First-principles data

r2SCAN predicts that CsB9H14 [P-1] has a computed energy gap of 4.06 eV.

PBEsol gives Sb2Ti4O11 [C2/m] a computed energy gap of 1.85 eV.

HSE06 predicts that Ag2Ni2TeO6 [C2/m] has a computed energy gap of 1.96 eV.

HSE06 predicts that clinopyroxene CaZnGe2O6 [C2/c] has a computed energy gap of 4.50 eV.

HISS gives TaZnNi [P63/mmc] a computed energy gap of 0.00 eV.

OFR2 predicts that Mg3AlGaO6 [R3m] has a computed energy gap of 3.16 eV.

r2SCAN+rVV10 predicts that CaTiIrAl [F-43m] has a computed energy gap of 0.87 eV.

PBEsol gives the Ta2Mo (10-10) surface [P-3m1] (slab thickness = 11.9 Å) a computed energy gap of 0.00 eV.

HISS gives titanium monoboride (TiB) [I41/amd] a computed energy gap of 0.00 eV. When TiB (Pnma) is measured, the band gap is 0 eV (a metal, no gap).

HSE06 predicts that MnZnF4 [Pnc2] (remark: not the ground state) has a computed energy gap of 3.83 eV.

PBEsol gives MgGa [P-1] a computed energy gap of 0.00 eV.

HSE06 gives Sr2Ag3RuO6 [C2/m] a computed energy gap of 1.96 eV.